First-principles data

## Ba6N3I2Cl (P-3m1)
r2SCAN+SOC results
r2SCAN gap with the coupling: 1.26 eV

## Ag2W2O7 (P-1, #2), Cl replacing O (ClO), Wyckoff 2i, x = 0.17, y = 0.51, z = 0.7, at equilibrium with the decomposition phases
r2SCAN with HSE06 band edges results
formation energy with Fermi level in mid gap: 1.87 eV

## CaIr2Si2 (P4/nmm)
DFT (r2SCAN) results
width of hyperbolic range: 0.00 eV
mean interband ε2 from 800 to 2500 nm: 37

## Li2MnCrF6 (P1)
r2SCAN+U results
electron mass (at 14° from c): 7.9 m_e
electron mass (at 15° from a): 12 m_e

## Mg3In2I8 (C2/m, #12)
r2SCAN+rVV10 results
formation energy: -0.94 eV/atom

## V6Cr3Mn (P2_1/m, #11)
DFT (r2SCAN) results
mean Bader charge (V): 0.37 e
mean Bader charge (Cr): -0.47 e
mean Bader charge (Mn): -0.80 e

## Cs3Cu2Br5 (Pnma, #62)
r2SCAN+rVV10 results
rms displacement at 298 K (Cs, a): 0.183 Å
rms displacement at 298 K (Cs, b): 0.168 Å
rms displacement at 298 K (Cs, c): 0.189 Å
rms displacement at 298 K (Cu, a): 0.200 Å
rms displacement at 298 K (Cu, b): 0.233 Å
rms displacement at 298 K (Cu, c): 0.172 Å

## K3GdF6 (P2_1/c, #14)
DFT (r2SCAN) results
energy above hull: 33 meV/atom
cohesive energy: 4.71 eV/atom
density: 3.42 g/cm³

## ScB2(11-20) (P6/mmm) on MoO3(100) (Pnma)
r2SCAN+rVV10 results
shortest distance across: 1.41 Å
interface dipole: -2.82 eV

## C6H12N4O8Ge (P-1, #2)
rVV10 results
remark: doubtful
hole mass (harmonic mean over directions): 5.702 m_e

## NaTl2AsO4 (P2_1/m, #11)
DFT (r2SCAN) results
field gradient Vzz (Na): 0.40 ×10²¹ V/m²
field gradient's asymmetry (Na): 0.98
quadrupole coupling size (Na): 1.02 MHz
highest NQR line (Na): 0.584 MHz
field gradient Vzz (As): -1.29 ×10²¹ V/m²
field gradient's asymmetry (As): 0.30

## triclinic Mg2B2O5, O self-interstitial (O_i), at the allowed chemical potentials that minimize its formation energy
r2SCAN with HSE06 band edges results
formation energy with Fermi level in mid gap: 0.78 eV

## Tl4Er3ScS8 (R-3m, #166)
r2SCAN+rVV10 results
electrons per atom (filled shells, Tl 6s): 1.9
band centre from the valence band top (filled shells, Tl 6s): -4.74 eV
electrons per atom (filled shells, Tl 6p): 0.9
electrons per atom (filled shells, Er 5d): 1.8
electrons per atom (filled shells, Sc 3d): 1.6
electrons per atom (filled shells, S 3p): 4.7

## HgGa4As4Se (R3m, #160)
hybrid DFT (HSE06) results
calculated band gap: 0.94 eV

## ZnGa3Sb4 (I-42m, #121)
r2SCAN+rVV10 results
remark: metallic, and in good metals electrons carry most of the heat
bulk over shear modulus: 2.51
longitudinal sound speed: 3.86 km/s
transverse sound speed: 1.97 km/s
mean sound speed: 2.20 km/s
Debye temperature: 216 K
minimum lattice thermal conductivity: 0.47 W/(m K)

## NaSr3Nb6W3Te3O36 (P-3m1, #164)
DFT (r2SCAN) results
density: 5.43 g/cm³
energy above competing phases: 121 meV/atom
cohesive energy: 5.76 eV/atom
states at Fermi level: 0.03 per eV per atom

## LiIn2CrF6 (Fm-3m)
r2SCAN+U results
electron effective mass: 1.30 m_e

## LaScPd2Ga2 (P-3m1, #164), (10-10) facet, t_film = 11.5 Å
r2SCAN+SOC results
work function: 4.32 eV

## PtNi7 (P-6m2), +2.4% biaxial strain in the (0001) plane, other dimensions held
DFT (r2SCAN) results
magnetic moment: 0.74 μB/atom

## ReOs2Al3Ge2 (P4/mmm, #123)
DFT (r2SCAN) results
remark: with spin-orbit coupling
energy above competing phases: 36 meV/atom

## Ga2AlNAs2 (I-4m2, #119), at 5 gigapascals
DFT (r2SCAN) results
lowest optical phonon at the zone centre (negative if imaginary): 77.36 cm⁻¹

## BN(110) (F-43m)/Cu3TaS4(110) (P-43m) stack
r2SCAN+rVV10 with HSE06 band edges results
valence offset (film less substrate): -1.68 eV
conduction offset (film less substrate): 1.26 eV

## In4Co4BiSb3 (P-43m, #215), under uniaxial strain of +1% in the [110] direction
DFT (r2SCAN) results
lowest optical phonon at the zone centre (negative if imaginary): 59.29 cm⁻¹

## Rb2CoI4 (P21/m)
r2SCAN+U+rVV10 results
remark: without LO-TO splitting
highest zone-center phonon: 212 cm-1